- Ca6S5Te (C2/m): hybrid DFT (HSE06) conventional cell volume (Z = 2) 591.5 Å³